- tetragonal Sr₂CaBN₃ [P4/mmm], hole carriers: HSE06+SOC Seebeck coefficient α for a doping density of 1e+18/cm³ at 600 K 664 μV/K, Seebeck coefficient α for a doping density of 1e+19/cm³ at 600 K 466 μV/K, Seebeck coefficient α for a doping density of 1e+20/cm³ at 600 K 268 μV/K, Seebeck coefficient α for a doping density of 1e+21/cm³ at 600 K 82 μV/K
- tetragonal Cs₂ZnGeTe₄ [I4̄2m]: HLE17 hole effective mass (harmonic mean over directions) 0.792 m₀
- BaPd2SnS4 [I-42m]: r²SCAN avg. Bader vol. (Ba) 24.8 Å^3, avg. Bader vol. (Pd) 21.8 Å^3, avg. Bader vol. (Sn) 18.4 Å^3, avg. Bader vol. (S) 24.1 Å^3
- NiGaO3 [P-1], at 300 K: r2SCAN+U wavenumber below which vibrational modes carry 50% of the heat current 87 cm-1, wavenumber below which vibrational modes carry 90% of the heat current 217 cm-1